Calculated properties

formula & symmetry & functional & result \\
\hline
Sc2As & P4/nmm & DFT-PBE & volume of the unit cell 120.0 Å³; number of atoms in the cell 6; volume per atom 20.00 Å³ \\
As1 Au1 Fr2 & Cmcm & r2SCAN+rVV10 & unit-cell volume (16 atoms) 597.8 Å³ \\
cinnabar (HgS) & - & r2SCAN+D4+SOC & unit cell volume 146.4 Å³; number of atoms in the cell 6 \\
hcp Cu & - & DFT-r2SCAN & volume of the conventional unit cell 22.91 Å³; number of atoms in the cell 2 \\
Bi1 Ge1 Ni5 & I4/mmm & DFT (LDA) & volume of the unit cell (28 atoms) 347.2 Å³ \\
Fr2 H4 Ni1 & I4/mmm & DFT-r2SCAN & unit cell volume 340.7 Å³; number of formula units Z 2 \\
Ga4 Lu1 Zr1 & I$\bar{4}$m2 & DFT-r2SCAN & cell volume V (Z = 4) 441.1 Å³ \\
C$_{10}$H$_{22}$Cl$_{4}$Se$_{2}$Sn & C2/c & rVV10 & volume of the unit cell 1784 Å³; number of formula units Z 4 \\